First-principles data

Task: estimate the MACE-MPA-0 (machine-learned potential) result for MgSnO2 in No. 31.
Answer: unit cell volume 122.4 Å³ and number of atoms in the cell 8

Task: estimate the r²SCAN result for ThIrPb in P-62m.
Answer: unit cell volume 212.0 Å³ and number of formula units Z 3

Task: estimate the GGA-PBEsol result for Li4In2AlAs in C2/m.
Answer: unit cell volume (Z = 2) 279.5 Å³

Task: estimate the GGA-PBEsol result for LaW4O12 in No. 229.
Answer: unit cell volume 456.3 Å³ and number of atoms in the cell 34

Task: estimate the GGA-PBEsol result for Cd2ZnSeSTe in Cm.
Answer: unit cell volume (Z = 4) 646.7 Å³ and volume per atom 26.95 Å³

Task: estimate the r²SCAN result for LiThAu in No. 129.
Answer: unit cell volume (Z = 2) 136.9 Å³

Q: What does PET-OMAD-S (machine-learned potential) give for zinc-blende GaAs in F-43m?
A: The unit cell volume (8 atoms) is 181.7 Å³.

Q: What does r²SCAN give for CaScSb in No. 139?
A: The unit cell volume is 332.5 Å³ and the number of formula units Z is 4.

Task: estimate the r2SCAN+rVV10 result for CuAl3 in P4/mmm.
Answer: unit cell volume (4 atoms) 58.12 Å³

Task: estimate the GGA-PBEsol result for Al6P5As in No. 156.
Answer: unit cell volume 250.3 Å³ and number of atoms in the cell 12

Task: estimate the r²SCAN result for Hf5ZrCO2 in No. 8.
Answer: unit cell volume (18 atoms) 282.1 Å³

Task: estimate the r2SCAN+rVV10 result for BeCrO4 (beryllium chromate) in No. 82.
Answer: unit cell volume 163.0 Å³ and number of formula units Z 2

Task: estimate the DFT-LDA result for rock-salt GeS in Fm-3m.
Answer: unit cell volume 148.3 Å³, number of formula units Z 4 and volume per atom 18.54 Å³

Q: What does BLYP give for Mg4Au3In in No. 166?
A: The unit cell volume (hexagonal axes, Z = 3) is 477.1 Å³.

Task: estimate the PET-OMAD-S (machine-learned potential) result for Li4BaBi2 in R-3m.
Answer: unit cell volume (hexagonal axes) 530.8 Å³ and number of formula units Z 3

Task: estimate the r²SCAN result for Ta12As9S8 in No. 160.
Answer: unit cell volume (hexagonal axes, 87 atoms) 1596 Å³